{"compound": "Fe2LaSrO6", "space_group": "R32", "method": "r2SCAN+U", "density of states at the Fermi level [per eV per atom]": 0.10}
{"compound": "ThGa2", "space_group": "P6/mmm", "method": "r²SCAN", "density of states at the Fermi level [per eV per atom]": 0.19}
{"compound": "ZnAu2Ag", "space_group": "Immm", "method": "r²SCAN", "density of states at the Fermi level [per eV per atom]": 0.29}
{"compound": "InIr2B", "space_group": "Imm2", "method": "r²SCAN", "density of states at the Fermi level [per eV per atom]": 0.33}
{"compound": "Y2ZrGaN", "space_group": "P4/mmm", "method": "r²SCAN", "density of states at the Fermi level [per eV per atom]": 0.38}
{"compound": "InAgHf2", "space_group": "P4/mmm", "method": "r²SCAN", "density of states at the Fermi level [per eV per atom]": 0.70}
{"compound": "PtNiCo", "space_group": "Imm2", "method": "r²SCAN", "density of states at the Fermi level [per eV per atom]": 0.69}
{"compound": "SnIn5Zr6", "space_group": "Immm", "method": "r²SCAN", "density of states at the Fermi level [per eV per atom]": 0.50}
{"compound": "YLa2CaSb4", "space_group": "P2/m", "method": "r2SCAN+rVV10", "density of states at the Fermi level [per eV per atom]": 0.50}
{"compound": "Ti4NbMn", "space_group": "C2/m", "method": "r²SCAN", "density of states at the Fermi level [per eV per atom]": 0.80}
{"compound": "YAg4Al2", "space_group": "I4/mmm", "method": "r²SCAN", "density of states at the Fermi level [per eV per atom]": 0.38}
{"compound": "CoLa3", "space_group": "Pnma", "method": "r²SCAN", "density of states at the Fermi level [per eV per atom]": 0.94}
{"compound": "ZnAuTi4N2", "space_group": "P-6m2", "method": "r²SCAN", "density of states at the Fermi level [per eV per atom]": 0.38}
{"compound": "Sn4ZnSb5", "space_group": "R3m", "method": "r2SCAN+rVV10", "density of states at the Fermi level [per eV per atom]": 0.26}
{"compound": "Al9Pt2Ca", "space_group": "I41/amd", "method": "r²SCAN", "density of states at the Fermi level [per eV per atom]": 0.30}
{"compound": "Pt9RhZr2", "space_group": "P4/mmm", "method": "r²SCAN", "density of states at the Fermi level [per eV per atom]": 0.73}
{"compound": "PdBiSb", "space_group": "Pmn21", "method": "r2SCAN+rVV10", "density of states at the Fermi level [per eV per atom]": 0.43}
{"compound": "PdY4PSe2", "space_group": "P2/m", "method": "r²SCAN", "density of states at the Fermi level [per eV per atom]": 0.52}
{"compound": "AlCaSr", "space_group": "Cmcm", "method": "r²SCAN", "density of states at the Fermi level [per eV per atom]": 0.69}
{"compound": "Sn2PdCa2", "space_group": "P4/mbm", "method": "r²SCAN", "density of states at the Fermi level [per eV per atom]": 0.24}
{"compound": "GaAl2B28", "space_group": "P1", "method": "r²SCAN", "density of states at the Fermi level [per eV per atom]": 0.031}
{"compound": "MgV3Ru4", "space_group": "P4/mmm", "method": "r²SCAN", "density of states at the Fermi level [per eV per atom]": 0.64}
{"compound": "CoHf2Ge2", "space_group": "C2/m", "method": "r²SCAN", "density of states at the Fermi level [per eV per atom]": 0.56}
{"compound": "HgAgY2", "space_group": "Fm-3m", "method": "r²SCAN", "density of states at the Fermi level [per eV per atom]": 0.75}